DFT results

crystal & space group & theory & remark & result \\
\hline
tetragonal ZrMnPd$_6$ & P4/mmm & r²SCAN & - & volume of the conventional unit cell (8 atoms) 123.7 Å³ \\
Pa2ZrN3 & P63/mmc & r²SCAN & - & volume of the conventional unit cell (12 atoms) 169.1 Å³ \\
half-Heusler yttrium palladium bismuthide & F-43m & GGA-PBEsol & - & volume of the conventional unit cell 290.5 Å³; number of atoms in the cell 12; volume per atom 24.21 Å³ \\
tetragonal fluorine & I4/m & rVV10 & - & volume of the conventional unit cell (16 atoms) 246.4 Å³ \\
orthorhombic Hf$_3$Mo & Immm & rMS-RPBEl & - & volume of the conventional unit cell 161.0 Å³; number of formula units Z 2; volume per atom 20.13 Å³ \\
orthorhombic PbHfS$_3$ & Pnma & r2SCAN+rVV10 & - & volume of the conventional unit cell (20 atoms) 469.8 Å³ \\
trigonal Ga$_6$N$_5$As & P31m & GGA-PBEsol & - & volume of the conventional unit cell 154.0 Å³; number of formula units Z 1 \\
orthorhombic CaYAl$_8$ & Cmmm & PET-OMat-S (machine-learned potential) & - & volume of the conventional unit cell (20 atoms) 413.3 Å³; volume per atom 20.67 Å³ \\
rock-salt scandium antimonide & - & r²SCAN & - & volume of the conventional unit cell 204.3 Å³; number of atoms in the cell 8 \\
hexagonal Ni$_3$Ge & P6$_3$/mmc & PET-OMat-S (machine-learned potential) & - & volume of the conventional unit cell (Z = 2) 90.92 Å³ \\
tetragonal CuAl & P4/mmm & r²SCAN & - & volume of the conventional unit cell (Z = 1) 25.96 Å³ \\
cubic lithium sulfide & - & MS2 & - & volume of the conventional unit cell (12 atoms) 182.3 Å³; volume per atom 15.19 Å³ \\
monoclinic Zn$_2$GeSiN$_4$ & Pm & r²SCAN & - & volume of the conventional unit cell 88.34 Å³; number of formula units Z 1 \\
trigonal AlSn$_3$Sb$_3$ & P3m1 & r2SCAN+rVV10 & - & volume of the conventional unit cell (77 atoms) 2239 Å³ \\
rhombohedral Be$_3$ZnSSe$_3$ & R3m & PET-OMat-S (machine-learned potential) & - & volume of the conventional unit cell (hexagonal axes, 24 atoms) 433.7 Å³; volume per atom 18.07 Å³ \\
Cd4HgS5 & R3m & PET-OMat-S (machine-learned potential) & - & volume of the conventional unit cell (hexagonal axes) 789.3 Å³; number of formula units Z 3 \\
tetragonal Rb$_2$MnBr$_4$ & I4/mmm & r²SCAN & not the ground state & volume of the conventional unit cell (14 atoms) 485.6 Å³ \\
rhombohedral Au$_5$Sn & R32 & r²SCAN & - & volume of the conventional unit cell (hexagonal axes) 331.0 Å³; number of formula units Z 3; volume per atom 18.39 Å³ \\
M-yttrium niobate & - & SevenNet-l3i5 (machine-learned potential) & - & volume of the conventional unit cell 307.2 Å³; number of atoms in the cell 24 \\
orthorhombic NbTa$_2$Si$_6$ & C222 & SevenNet-l3i5 (machine-learned potential) & - & volume of the conventional unit cell (18 atoms) 264.9 Å³; volume per atom 14.72 Å³ \\
Ba4Sr2Te5S & Cm & PET-OMat-S (machine-learned potential) & - & volume of the conventional unit cell (24 atoms) 969.0 Å³; volume per atom 40.38 Å³ \\
orthorhombic CaLa$_2$MgAl$_2$ & Cmmm & r²SCAN & - & volume of the conventional unit cell 340.3 Å³; number of formula units Z 2 \\
monoclinic V$_2$MoF$_8$ & C2/m & r2SCAN+U & - & volume of the conventional unit cell 281.2 Å³; number of atoms in the cell 22 \\
orthorhombic Na$_2$SnI$_4$ & Cmmm & LDA & - & volume of the conventional unit cell (14 atoms) 483.6 Å³ \\
cubic InGa$_3$As$_4$ & P-43m & LDA & - & volume of the conventional unit cell 190.6 Å³; number of formula units Z 1 \\
Cs2PbF6 & P-3m1 & r2SCAN0 & - & volume of the conventional unit cell (Z = 1) 176.9 Å³ \\
trigonal In$_5$AlP$_6$ & P3m1 & GGA-PBE & - & volume of the conventional unit cell (12 atoms) 305.2 Å³ \\
monoclinic C$_8$H$_4$Cl$_2$N$_2$ & C2/c & r2SCAN+D3(BJ)-ATM & - & volume of the conventional unit cell 774.1 Å³; number of formula units Z 4; volume per atom 12.10 Å³ \\
Cu2Se & Pn-3m & SevenNet-0+D3(BJ) (machine-learned potential) & - & volume of the conventional unit cell 139.8 Å³; number of formula units Z 2; volume per atom 23.30 Å³ \\
rhombohedral Au$_6$InBi$_5$ & R32 & GGA-PBEsol & - & volume of the conventional unit cell (hexagonal axes, 36 atoms) 884.2 Å³ \\
tetragonal TiRuPtSi$_2$ & I-4m2 & r²SCAN & - & volume of the conventional unit cell 150.9 Å³; number of formula units Z 2; volume per atom 15.09 Å³ \\
tetragonal ScRhGa$_5$ & P4/mmm & BLYP & - & volume of the conventional unit cell (Z = 1) 130.7 Å³ \\